Calculated properties

MgO6Pt3 (Cmmm, No. 65); r2SCAN; isochoric heat capacity CV at T = 50 K 24 J/(mol K); isochoric heat capacity CV at T = 100 K 67 J/(mol K); isochoric heat capacity CV at T = 200 K 136 J/(mol K); isochoric heat capacity CV at T = 298 K 179 J/(mol K); isochoric heat capacity CV at T = 600 K 227 J/(mol K); isochoric heat capacity CV at T = 1000 K 241 J/(mol K)
sodium calcium pyrophosphate (Na2CaP2O7) (P-1, No. 2); r2SCAN; isochoric heat capacity CV at T = 50 K 40 J/(mol K); isochoric heat capacity CV at T = 100 K 98 J/(mol K); isochoric heat capacity CV at T = 200 K 168 J/(mol K); isochoric heat capacity CV at T = 298 K 208 J/(mol K); isochoric heat capacity CV at T = 600 K 263 J/(mol K); isochoric heat capacity CV at T = 1000 K 284 J/(mol K)
In2La (Imma, No. 74); r2SCAN; isochoric heat capacity CV at T = 50 K 42.3 J/(mol K); isochoric heat capacity CV at T = 100 K 63.6 J/(mol K); isochoric heat capacity CV at T = 200 K 71.7 J/(mol K); isochoric heat capacity CV at T = 298 K 73.5 J/(mol K); isochoric heat capacity CV at T = 600 K 74.4 J/(mol K); isochoric heat capacity CV at T = 1000 K 74.7 J/(mol K)
MgMn2O6W (P21/c, No. 14); r²SCAN+U; isochoric heat capacity CV at T = 50 K 32 J/(mol K); isochoric heat capacity CV at T = 100 K 82 J/(mol K); isochoric heat capacity CV at T = 200 K 156 J/(mol K); isochoric heat capacity CV at T = 298 K 194 J/(mol K); isochoric heat capacity CV at T = 600 K 232 J/(mol K); isochoric heat capacity CV at T = 1000 K 243 J/(mol K)
BeTe2Zn (I-42d, No. 122); r²SCAN+rVV10; isochoric heat capacity CV at T = 50 K 32.8 J/(mol K); isochoric heat capacity CV at T = 100 K 58.8 J/(mol K); isochoric heat capacity CV at T = 200 K 80.8 J/(mol K); isochoric heat capacity CV at T = 298 K 89.6 J/(mol K); isochoric heat capacity CV at T = 600 K 96.8 J/(mol K); isochoric heat capacity CV at T = 1000 K 98.8 J/(mol K)
calcium manganese pyrophosphate (CaMnP2O7) (P-1, No. 2); r²SCAN+U; isochoric heat capacity CV at T = 50 K 26 J/(mol K); isochoric heat capacity CV at T = 100 K 78 J/(mol K); isochoric heat capacity CV at T = 200 K 144 J/(mol K); isochoric heat capacity CV at T = 298 K 183 J/(mol K); isochoric heat capacity CV at T = 600 K 238 J/(mol K); isochoric heat capacity CV at T = 1000 K 260 J/(mol K)
Cu2Te4W (P-42m, No. 111); r²SCAN+rVV10; isochoric heat capacity CV at T = 50 K 74.9 J/(mol K); isochoric heat capacity CV at T = 100 K 127.4 J/(mol K); isochoric heat capacity CV at T = 200 K 159.6 J/(mol K); isochoric heat capacity CV at T = 298 K 167.3 J/(mol K); isochoric heat capacity CV at T = 600 K 172.9 J/(mol K); isochoric heat capacity CV at T = 1000 K 173.6 J/(mol K)
orthorhombic SiS2 (Ibam); r²SCAN+rVV10; isochoric heat capacity CV at T = 50 K 15.9 J/(mol K); isochoric heat capacity CV at T = 100 K 30.6 J/(mol K); isochoric heat capacity CV at T = 200 K 50.1 J/(mol K); isochoric heat capacity CV at T = 298 K 60.3 J/(mol K); isochoric heat capacity CV at T = 600 K 70.5 J/(mol K); isochoric heat capacity CV at T = 1000 K 73.2 J/(mol K) [experimental value: heat capacity 77.5 J/(mol K) (298 K)]
SnP2S6 (R3); r²SCAN+rVV10; isochoric heat capacity CV at T = 50 K 45.9 J/(mol K); isochoric heat capacity CV at T = 100 K 102.6 J/(mol K); isochoric heat capacity CV at T = 200 K 162.9 J/(mol K); isochoric heat capacity CV at T = 298 K 189.9 J/(mol K); isochoric heat capacity CV at T = 600 K 214.2 J/(mol K); isochoric heat capacity CV at T = 1000 K 220.5 J/(mol K)
barium indate (Ba2In2O5) (Pmm2, No. 25); r2SCAN; isochoric heat capacity CV at T = 50 K 52.2 J/(mol K); isochoric heat capacity CV at T = 100 K 112.5 J/(mol K); isochoric heat capacity CV at T = 200 K 170.1 J/(mol K); isochoric heat capacity CV at T = 298 K 193.5 J/(mol K); isochoric heat capacity CV at T = 600 K 215.1 J/(mol K); isochoric heat capacity CV at T = 1000 K 221.4 J/(mol K)
CaMoO6Sb (C2/c, No. 15); r²SCAN+U; isochoric heat capacity CV at T = 50 K 26.1 J/(mol K); isochoric heat capacity CV at T = 100 K 67.5 J/(mol K); isochoric heat capacity CV at T = 200 K 131.4 J/(mol K); isochoric heat capacity CV at T = 298 K 168.3 J/(mol K); isochoric heat capacity CV at T = 600 K 207.0 J/(mol K); isochoric heat capacity CV at T = 1000 K 217.8 J/(mol K)
lithium zinc thiophosphate (LiZnPS4) (I-4, No. 82); r2SCAN; isochoric heat capacity CV at T = 50 K 35.7 J/(mol K); isochoric heat capacity CV at T = 100 K 75.6 J/(mol K); isochoric heat capacity CV at T = 200 K 126.0 J/(mol K); isochoric heat capacity CV at T = 298 K 147.7 J/(mol K); isochoric heat capacity CV at T = 600 K 166.6 J/(mol K); isochoric heat capacity CV at T = 1000 K 171.5 J/(mol K)
Co2GaNb2Sb (I-42d, No. 122); r2SCAN; isochoric heat capacity CV at T = 50 K 24.0 J/(mol K); isochoric heat capacity CV at T = 100 K 78.0 J/(mol K); isochoric heat capacity CV at T = 200 K 124.2 J/(mol K); isochoric heat capacity CV at T = 298 K 137.4 J/(mol K); isochoric heat capacity CV at T = 600 K 146.4 J/(mol K); isochoric heat capacity CV at T = 1000 K 148.2 J/(mol K)
OPSmZn (R-3m, No. 166); r2SCAN; isochoric heat capacity CV at T = 50 K 21.2 J/(mol K); isochoric heat capacity CV at T = 100 K 48.0 J/(mol K); isochoric heat capacity CV at T = 200 K 76.8 J/(mol K); isochoric heat capacity CV at T = 298 K 87.6 J/(mol K); isochoric heat capacity CV at T = 600 K 96.4 J/(mol K); isochoric heat capacity CV at T = 1000 K 98.4 J/(mol K)
In2SeSn (I-42d, No. 122); r²SCAN+rVV10; isochoric heat capacity CV at T = 50 K 47.2 J/(mol K); isochoric heat capacity CV at T = 100 K 77.2 J/(mol K); isochoric heat capacity CV at T = 200 K 92.8 J/(mol K); isochoric heat capacity CV at T = 298 K 96.4 J/(mol K); isochoric heat capacity CV at T = 600 K 98.8 J/(mol K); isochoric heat capacity CV at T = 1000 K 99.6 J/(mol K)
lead(IV) sulfide (PbS2) (I4/mcm, No. 140); r2SCAN; isochoric heat capacity CV at T = 50 K 33.0 J/(mol K); isochoric heat capacity CV at T = 100 K 52.8 J/(mol K); isochoric heat capacity CV at T = 200 K 65.4 J/(mol K); isochoric heat capacity CV at T = 298 K 69.9 J/(mol K); isochoric heat capacity CV at T = 600 K 73.5 J/(mol K); isochoric heat capacity CV at T = 1000 K 74.4 J/(mol K)
tin(II) telluride (SnTe) (Pnma, No. 62); r²SCAN+rVV10; isochoric heat capacity CV at T = 50 K 30.6 J/(mol K); isochoric heat capacity CV at T = 100 K 43.0 J/(mol K); isochoric heat capacity CV at T = 200 K 48.0 J/(mol K); isochoric heat capacity CV at T = 298 K 49.0 J/(mol K); isochoric heat capacity CV at T = 600 K 49.6 J/(mol K); isochoric heat capacity CV at T = 1000 K 49.8 J/(mol K) [experimental value: SnTe (Fm-3m): heat capacity 51.5 J/(mol K) (298.15 K)]
PPt5Zn (P4/mmm, No. 123); r2SCAN; isochoric heat capacity CV at T = 50 K 69.3 J/(mol K); isochoric heat capacity CV at T = 100 K 123.9 J/(mol K); isochoric heat capacity CV at T = 200 K 157.5 J/(mol K); isochoric heat capacity CV at T = 298 K 165.9 J/(mol K); isochoric heat capacity CV at T = 600 K 172.2 J/(mol K); isochoric heat capacity CV at T = 1000 K 173.6 J/(mol K)
Mg2TiO4 (P4122); r2SCAN; isochoric heat capacity CV at T = 50 K 7.0 J/(mol K); isochoric heat capacity CV at T = 100 K 35.0 J/(mol K); isochoric heat capacity CV at T = 200 K 93.8 J/(mol K); isochoric heat capacity CV at T = 298 K 126.7 J/(mol K); isochoric heat capacity CV at T = 600 K 160.3 J/(mol K); isochoric heat capacity CV at T = 1000 K 169.4 J/(mol K) [experimental value: Mg2TiO4 (Fd-3m): heat capacity 30.75 cal/(mol K) (298 K)]
Mn2O4SeSr2 (Pnma, No. 62); r2SCAN; isochoric heat capacity CV at T = 50 K 45.9 J/(mol K); isochoric heat capacity CV at T = 100 K 95.4 J/(mol K); isochoric heat capacity CV at T = 200 K 153.9 J/(mol K); isochoric heat capacity CV at T = 298 K 183.6 J/(mol K); isochoric heat capacity CV at T = 600 K 212.4 J/(mol K); isochoric heat capacity CV at T = 1000 K 219.6 J/(mol K)
BaZn2(BO3)2 (P-1); r2SCAN; isochoric heat capacity CV at T = 50 K 50 J/(mol K); isochoric heat capacity CV at T = 100 K 97 J/(mol K); isochoric heat capacity CV at T = 200 K 152 J/(mol K); isochoric heat capacity CV at T = 298 K 186 J/(mol K); isochoric heat capacity CV at T = 600 K 238 J/(mol K); isochoric heat capacity CV at T = 1000 K 258 J/(mol K)
SrFe2(SO3)4 (P2/m); r²SCAN+U; isochoric heat capacity CV at T = 50 K 57 J/(mol K); isochoric heat capacity CV at T = 100 K 150 J/(mol K); isochoric heat capacity CV at T = 200 K 268 J/(mol K); isochoric heat capacity CV at T = 298 K 334 J/(mol K); isochoric heat capacity CV at T = 600 K 424 J/(mol K); isochoric heat capacity CV at T = 1000 K 454 J/(mol K)
AgF7Y2 (R-3m, No. 166); r2SCAN; isochoric heat capacity CV at T = 50 K 56 J/(mol K); isochoric heat capacity CV at T = 100 K 122 J/(mol K); isochoric heat capacity CV at T = 200 K 193 J/(mol K); isochoric heat capacity CV at T = 298 K 219 J/(mol K); isochoric heat capacity CV at T = 600 K 241 J/(mol K); isochoric heat capacity CV at T = 1000 K 246 J/(mol K)
CuLa3Se7Si (P63, No. 173); r²SCAN+rVV10; isochoric heat capacity CV at T = 50 K 113 J/(mol K); isochoric heat capacity CV at T = 100 K 208 J/(mol K); isochoric heat capacity CV at T = 200 K 266 J/(mol K); isochoric heat capacity CV at T = 298 K 282 J/(mol K); isochoric heat capacity CV at T = 600 K 295 J/(mol K); isochoric heat capacity CV at T = 1000 K 298 J/(mol K)